Calculations on Ni$_{5}$Sc [P6/mmm, no. 191] with r2SCAN yield a largest site-resolved magnetic moment of 0.52 μB, a magnetization of 0.30 T, a magnitude of the spin polarisation P at the Fermi energy of 51 % and an energy of the lowest non-ferromagnetic order relative to the ferromagnetic state of 24 meV per magnetic atom.
With r2SCAN, we obtain for FeCo4Pt5 [Pmmm] a resistivity–mean free path product along the worst axis of 11.9 ×10⁻¹⁶ Ω m² and a current spin polarization of 58 %.
Calculations on CuNi$_{6}$Pt$_{5}$ [Immm, no. 71] with r2SCAN yield a Ni spin moment magnitude (with SOC) of 0.89 μB, a Pt spin moment magnitude (with SOC) of 0.35 μB and a total spin magnetic moment with spin-orbit coupling of 6.65 μB per formula unit.
Calculations on ScAgSi [P-6m2] with PBEsol yield a lowest zone-center optical phonon frequency (negative if imaginary) of 132.1 cm⁻¹.
Calculations on Sr6N2Po3 [I4/mmm] with r2SCAN+rVV10 yield an E above hull of 0.0 meV atom⁻¹, an E$_{coh}$ of 3.91 eV/atom, a theoretical density of 5.62 g/cm^3 and a ΔH$_{f}$ (incl. SOC) of -1.252 eV/atom.
With r2SCAN, we obtain for V2CGe [P63/mmc] an average volume per atom of 11.7 Å³/atom.
With r2SCAN, we obtain for VSbO$_{4}$ (vanadium antimonate) [I4$_{1}$md, no. 109] (absolute temperature 600 K) a median free path of the heat carriers of 39 nm, a median phonon group velocity (heat-carrying modes) of 4.1 km s⁻¹ and a median phonon lifetime (heat-carrying modes) of 8.4 ps.
With r2SCAN shifted to the HSE06 gap, we obtain for PbSb2O6 [P-31m] a direct absorption onset at α = 1 μm⁻¹ of 3.78 eV, a theoretical absorption onset energy minus bandgap of 0.44 eV, a direct absorption onset at α = 10 μm⁻¹ of 4.71 eV, an α$_{dir}$(589 nm) of 0.00 per μm and an ideal solar cell efficiency η (thickness L = 0.5 μm, direct absorption) of 0.3 %.
Calculations on Ca6GaSb2 [P-62m] with r2SCAN+rVV10 yield a magnetization of 0.042 T and a spin polarisation P(E$_{F}$) of 97 %.
Calculations on BiSe$_{6}$Ti$_{2}$ [C2/m, no. 12] with r2SCAN+rVV10 yield an average partial charge on bismuth by Bader partitioning of 1.11 e, an average partial charge on titanium by Bader partitioning of 1.72 e and an average partial charge on selenium by Bader partitioning of -0.76 e.
Calculations on AsKLi$_{2}$O$_{4}$ [I$\bar{4}$2m, no. 121] with r2SCAN shifted to the HSE06 gap yield a static index of refraction (electronic only) of 1.64, an electronic contribution to the dielectric constant of 2.68, a refractive index at 589 nm of 1.65, a long-wavelength birefringence of 0.013, a double refraction for 589 nm light of 0.015 and a V$_{d}$ of 59.
Calculations on hole carriers in As$_{4}$HfNi$_{3}$PdZr$_{2}$ [Pm, no. 6] with HSE06 with spin–orbit coupling yield a S at carrier concentration 1e+18 cm⁻³ and T = 600 K of 4 μV/K, a S at carrier concentration 1e+19 cm⁻³ and T = 600 K of 5 μV/K, a S at carrier concentration 1e+20 cm⁻³ and T = 600 K of 8 μV/K and a S at carrier concentration 1e+21 cm⁻³ and T = 600 K of 20 μV/K.
With r2SCAN with spin–orbit coupling, we obtain for electrons in the conduction band of LiTaO$_{3}$ (lithium tantalate) [Pnma, no. 62] a S at carrier concentration 1e+18 cm⁻³ and T = 600 K of -600 μV/K, a S at carrier concentration 1e+19 cm⁻³ and T = 600 K of -403 μV/K, a S at carrier concentration 1e+20 cm⁻³ and T = 600 K of -213 μV/K and a S at carrier concentration 1e+21 cm⁻³ and T = 600 K of -70 μV/K.
With r2SCAN, we obtain for the (11$\bar{1}$) arsenopyrite-type AsFeSe surface (spin-paired calculation) a surface energy per unit area of 1.22 J m⁻².
With r2SCAN, we obtain for CdLiPSe$_{4}$ [I$\bar{4}$, no. 82] a r2SCAN gap without SOC of 2.12 eV.
Calculations on cubic perovskite LaNiO$_{3}$ with r2SCAN+U yield a La 5d electron count per atom (filled states) of 1.1, an occupied La 5d band center relative to the Fermi level of -3.31 eV, a La 4f electron count per atom (filled states) of 0.2, an occupied La 4f band center relative to the Fermi level of -2.34 eV, a Ni 3d electron count per atom (filled states) of 8.0 and an occupied Ni 3d band center relative to the Fermi level of -3.93 eV.